Computed values

hexagonal CFKO3Sr (P-6m2, hexagonal), holes in the valence band / HSE06+SOC / absolute Seebeck coefficient S(T = 300 K) at doping level N = 1e+18 cm⁻³ 662 μV/K / absolute Seebeck coefficient S(T = 300 K) at doping level N = 1e+19 cm⁻³ 464 μV/K / absolute Seebeck coefficient S(T = 300 K) at doping level N = 1e+20 cm⁻³ 266 μV/K / absolute Seebeck coefficient S(T = 300 K) at doping level N = 1e+21 cm⁻³ 79 μV/K